Crystal	Symmetry	Theory	Result
monoclinic Re₄Se₃Te₅	Cm	rev-vdW-DF2	volume of the conventional unit cell 558.5 Å³; number of atoms in the cell 24; volume per atom 23.27 Å³
cubic Ta₅W₃	Im3̄m	PET-MAD-S 1.6 (machine-learned potential)	volume of the conventional unit cell (Z = 2) 273.9 Å³; volume per atom 17.12 Å³
tetragonal FeCo₅Au₂N₂	I4/mmm	GGA-PBEsol	volume of the conventional unit cell 216.6 Å³; number of formula units Z 2
triclinic GaPS₂TeSe	P1	PET-OMAD-S (machine-learned potential)	volume of the conventional unit cell (Z = 1) 151.7 Å³
Tl2Po3	C2/c	r²SCAN+rVV10	volume of the conventional unit cell (20 atoms) 715.8 Å³
tetragonal BaSrHf₂O₆	P4/mmm	LDA+U	volume of the conventional unit cell (10 atoms) 136.8 Å³; volume per atom 13.68 Å³
trigonal KNpPuCl₆	P3̄1c	r²SCAN+rVV10	volume of the conventional unit cell (Z = 2) 581.8 Å³; volume per atom 32.32 Å³
orthorhombic Nb₂WRe₅	Imm2	GGA-PBEsol	volume of the conventional unit cell 246.0 Å³; number of atoms in the cell 16